Compound	Symmetry	Case	Functional	Frequency of the lowest-lying optic mode at the Brillouin-zone centre from r2SCAN with van der Waals interactions (negative when imaginary) [cm⁻¹]	r2SCAN maximum zone-center phonon frequency without the nonanalytic correction [cm⁻¹]	r2SCAN minimum phonon frequency ω_min over cell-doubling modes (< 0 if imaginary) [cm⁻¹]	r2SCAN most negative phonon frequency (0 if no imaginary modes) [cm⁻¹]	Highest phonon frequency calculated with r2SCAN [cm⁻¹]	Centre of gravity of the r²SCAN vibrational density of states [cm⁻¹]
TlLaS2	R-3m, rhombohedral	element: Tl	r2SCAN+rVV10, harmonic	45	246	31	0	277	133